Simulation summary

DFT (r2SCAN) run on CsCuP2S6 [I4/mcm] finished: unit cell volume (Z = 4) = 1152 Å³
DFT (PBEsol) run on AgCu2Bi [Pmmn, no. 59] finished: unit-cell volume (Z = 2) = 138.3 Å³, volume per atom = 17.29 Å³
DFT (r2SCAN) run on HfRh [P2_1/m, no. 11] finished: unit cell volume = 70.11 Å³, number of formula units Z = 2
PET-OMat-S (machine-learned potential) run on FeCo3Al2 [P4/mmm] finished: volume of the unit cell (6 atoms) = 69.79 Å³
PET-MAD-S 1.6 (machine-learned potential) run on YScAuAg [F-43m, no. 216] finished: volume of the conventional unit cell (16 atoms) = 347.6 Å³
DFT (r2SCAN) run on Fe2GaB [P-6m2, no. 187] finished: volume of the conventional unit cell (Z = 1) = 44.00 Å³, volume per atom = 11.00 Å³
r2SCAN+rVV10 run on RuWO4N [C2/c, no. 15] finished: volume of the conventional unit cell = 612.1 Å³, number of formula units Z = 8, volume per atom = 10.93 Å³
SCAN+rVV10 run on ringwoodite (Mg2SiO4) finished: volume of the conventional unit cell = 517.1 Å³, number of atoms in the cell = 56
DFT (PBEsol) run on NiAgTe [F-43m, no. 216] finished: unit-cell volume = 220.3 Å³, number of formula units Z = 4, volume per atom = 18.36 Å³
hybrid DFT (HSE06) run on K2CuGa3Se6 [C2/c] finished: unit cell volume (96 atoms) = 2570 Å³
HISS run on Cs2KRbSeS [I2_12_12_1, no. 24] finished: conventional cell volume (24 atoms) = 1035 Å³
PET-OMat-S (machine-learned potential) run on Pt2GePb [Pmn2_1, no. 31] finished: conventional cell volume = 155.5 Å³, number of atoms in the cell = 8